DFT results

## strontia (P6_3/mmc, #194)
a calculation of effective masses (r2SCAN on HSE06's structure, without spin-orbit coupling) results
m*_DOS,e: 1.41 m0
hole density-of-states effective mass: 1.52 m0
⟨mh*⟩: 1.38 m0
smallest splitting between the lowest and next conduction bands near the conduction band minimum: 0.23 eV
effective electron mass mn* in the direction of lowest mass: 0.56 m0
effective electron mass mn* in the direction of largest mass: 0.67 m0
measured: SrO (Fm-3m): electron mass = 0.77 m_e (polaron, Hall mobility)

## VAu3Al (P-1)
DFT-r2SCAN results
number of 3d electrons per vanadium atom in filled states: 3.9
vanadium 3d band centre (filled states only, Fermi level at zero): -1.33 eV
number of 5d electrons per gold atom in filled states: 9.6
gold 5d band centre (filled states only, Fermi level at zero): -5.30 eV
number of 3p electrons per aluminum atom in filled states: 2.5
aluminum 3p band centre (filled states only, Fermi level at zero): -4.83 eV